Simulation summary

We ran DFT (r2SCAN) on B1 Ca1 Ir2 Zn2 (space group P4/mmm) and found that its interband ε2 (3 eV) is 12 and its interband ε2 (5 eV) is 7.4.